First-principles data

At the r2SCAN level, a (0 0 1)-oriented ScZr2 surface (Cmcm, #63) (ScZr2 termination above ScZr2) shows a γ_surf of 1.63 J m⁻².
At the r2SCAN level, a (0 0 1)-oriented TlZr2S4 surface (P2_1/m, #11) shows a γ_surf of 0.13 J m⁻².
According to r2SCAN, a (1 0 2)-oriented CuNpS2 surface (P2_1/c, #14) has a γ_surf of 0.52 J m⁻².
At the r2SCAN+rVV10 level, the (113) surface of CuAu-ordered Ga2SbAs (P-4m2) shows a γ_surf of 0.78 J m⁻².
At the r2SCAN level, a (0 0 1)-oriented Sc5Ge4 surface (Pnma, #62) (remark: perhaps lowered by a distortion) shows a γ_surf of 1.33 J m⁻².
At the r2SCAN level, a (0 1 1)-oriented Zr2W3Re surface (Pmma, #51) shows a γ_surf of 3.18 J m⁻².
At the r2SCAN level, the (110) surface of Cs4TeO5 (I4) shows a γ_surf of 0.24 J m⁻².
According to r2SCAN, the (0 2 1) face of Bi2O2(TeO3) (Cm, #8) has a γ_surf of 0.37 J m⁻².
At the r2SCAN level, the (111) surface of CrTe2 (Pa-3) shows a γ_surf of 0.42 J m⁻².
At the HSE06 level, a (1 0 0)-oriented PtAg3 surface (I4/mmm, #139) (4.0 Å slab) (remark: doubtful: it includes the strain energy of another functional's geometry) shows a γ_surf of 1.06 J m⁻².
At the r2SCAN+rVV10 level, a (0 0 1)-oriented Nb2SiSe4 surface (P2_1/c, #14) (2 Se termination above Nb2Si) shows a γ_surf of 0.17 J m⁻².
At the LDA level, the (010) surface of Ga4NP2As (Cm) (3.7 Å film) (remark: doubtful: it includes the strain energy of another functional's geometry) shows a γ_surf of 0.66 J m⁻².
At the PBEsol level, a (1 0 1)-oriented VMo2B2 surface (P4/mbm, #127) (8.2 Å slab) shows a γ_surf of 3.85 J m⁻².
At the r2SCAN level, a (1 1 1)-oriented cubic SnO2 surface (Pa-3, #205) shows a γ_surf of 1.31 J m⁻².
According to RPBE, a (1 1 2)-oriented NiGe2 surface (Cmce, #64) (nonmagnetic calculation) has a γ_surf of 0.64 J m⁻².
At the r2SCAN+rVV10 level, the (100) surface of HgZn2Te2S (Cmc21) shows a γ_surf of 0.37 J m⁻².
According to r2SCAN, the (0001) surface of RhCo4 (R-3m) (10.1 Å film) (remark: doubtful: it includes the strain energy of another functional's geometry) has a γ_surf of 2.25 J m⁻².
At the r2SCAN level, a (0001)-oriented ScFeCo2 surface (R-3m, #166) shows a γ_surf of 2.27 J m⁻².
According to r2SCAN, a (3 1 1)-oriented Heusler Co2MnSb surface (Fm-3m, #225) has a γ_surf of 1.86 J m⁻².
According to r2SCAN+rVV10, the (114) surface of In4PbBi3 (I4/mcm) has a γ_surf of 0.49 J m⁻².
According to r2SCAN+rVV10, a (2 0 1)-oriented Tl2Ag2TeS surface (P2_1/m, #11) has a γ_surf of 0.43 J m⁻².
According to r2SCAN, the (101) surface of LaAlO (P4/nmm) has a γ_surf of 0.28 J m⁻².
At the r2SCAN level, a (1 1 0)-oriented MgSnP2 surface (Pna2_1, #33) shows a γ_surf of 0.76 J m⁻².
At the r2SCAN+rVV10 level, a (1 1 0)-oriented Tl2BeSnTe4 surface (I-42m, #121) shows a γ_surf of 0.30 J m⁻².
According to PBEsol, the (110) surface of Ca2W2N5 (C2/m) (14.0 Å film) has a γ_surf of 1.25 J m⁻².
According to r2SCAN+D3(BJ)+SOC, a (1 0 0)-oriented LaRhGa surface (P4/nmm, #129) (4.3 Å slab) has a γ_surf of 1.26 J m⁻².
According to r2SCAN, a (1 1 0)-oriented Y6Ni2Ag surface (Immm, #71) (nonmagnetic calculation) has a γ_surf of 1.00 J m⁻².
At the r2SCAN level, a (1 0 0)-oriented Be2Ge2AsP3 surface (C2, #5) (half a plane of P termination above BeGe) shows a γ_surf of 1.25 J m⁻².
According to HSE06, a (1 0 0)-oriented Ru3Al2B2 surface (Cmmm, #65) (7.6 Å slab) (remark: doubtful: it includes the strain energy of another functional's geometry) has a γ_surf of 2.88 J m⁻².
According to PET-MAD-S 1.6 (machine-learned potential), a (1 1 0)-oriented NbReS2Te2 surface (Imm2, #44) (5.1 Å slab) has a γ_surf of 0.52 J m⁻².
According to r2SCAN+rVV10, a (1 0 0)-oriented C8H6Br2Cl2CuN4 surface (P2_1/c, #14) (Br termination above Cl) has a γ_surf of 0.16 J m⁻².
According to r2SCAN, a (1 1 0)-oriented Ba2NiAs2 surface (Cmcm, #63) (nonmagnetic calculation) has a γ_surf of 0.54 J m⁻².